formula  symmetry  case  functional  remark  result
monoclinic AuPO₄  C2/c  Ge_{Au}, 1/6 substitution  DFT (LDA)  -  net spin moment of the cell 1 μB; largest spin moment on one atom 0.493 μB
cubic MgBa₂H₆  Fm3̄m  Sb_{Mg}, 1/8 substitution  SCAN+rVV10  -  net spin moment of the cell 1 μB; largest spin moment on one atom 0.113 μB
trigonal In₄P₃As  P3m1  Ge_{In} (site 4 of 8), 1/24 substitution  r2SCAN+D3(BJ)-ATM  doubtful  net spin moment of the cell 0.369 μB; largest spin moment on one atom 0.050 μB
Zr3S2Se4  P3m1  P substituting for S (site 2 of 2), 12.5% P  HSE06+D3(BJ)  doubtful  net spin moment of the cell 0.000 μB; largest spin moment on one atom 0.000 μB
thortveitite-type Sc₂Ge₂O₇  -  Pb_{Sc}, dopant: Pb, 12.5%  DFT (r2SCAN)  -  net spin moment of the cell 1 μB; largest spin moment on one atom 0.196 μB
orthorhombic Sn₂Sr₃O₇  Cmcm  Ag_{Sr} (8-fold site), 1/6 substitution  DFT (PBEsol)  -  net spin moment of the cell 1 μB; largest spin moment on one atom 0.301 μB
W3MoSe3Te5  Cm  Bi substituting for Se (site 3 of 3), 1 in 6  r2SCAN+rVV10  doubtful: the moment doesn't fit the electron count, so bands are partly filled on this k-mesh  net spin moment of the cell 0.724 μB; largest spin moment on one atom 0.200 μB
Sn2BiTaO6  R3  Ga substituting for Sn (site 2 of 2), 1 in 8  DFT (LDA)  doubtful: the moment doesn't fit the electron count, so bands are partly filled on this k-mesh  net spin moment of the cell 0.749 μB; largest spin moment on one atom 0.229 μB
HfZrS4  -  neutral S vacancy (next to 1 Hf and 2 Zr) in a sheet, 24-atom cell  DFT (r2SCAN)  -  net spin moment of the cell 1.988 μB; largest spin moment on one atom 0.377 μB
orthorhombic AuKRbSb  Ama2  Hᵢ⁰, 32-atom supercell  DFT (r2SCAN)  -  net spin moment of the cell 1 μB; largest spin moment on one atom 0.157 μB
scheelite ZrGeO₄  -  vanadium replacing Ge, 1/8 substitution  DFT (r2SCAN)  -  net spin moment of the cell 1 μB; largest spin moment on one atom 0.796 μB
ZnSe  -  Rh_{Zn}, 1/16 substitution  mTASK  -  net spin moment of the cell 3 μB; largest spin moment on one atom 1.911 μB
monoclinic HgAg₂GeS₃Te  Cm  Bi_{Te}, 1/4 substitution  r2SCAN+D3(BJ)  -  net spin moment of the cell 1 μB; largest spin moment on one atom 0.278 μB
trigonal CaBa₃Ge₂O₈  P3̄m1  Cl_{O} (2-fold site), 1/16 substitution  SOGGA11  -  net spin moment of the cell 1 μB; largest spin moment on one atom 0.261 μB
YCo3O6  C2/m  Mn substituting for Co (site 1 of 2), 1 in 9  PBEsol+SOC  -  net spin moment of the cell 3.989 μB; largest spin moment on one atom 3.397 μB; largest orbital moment on one atom, in size 0.005 μB
trigonal AlLiFr₂F₆  P3̄m1  v_{F}⁰, 30-atom supercell  DFT (r2SCAN)  -  net spin moment of the cell 1 μB; largest spin moment on one atom 0.057 μB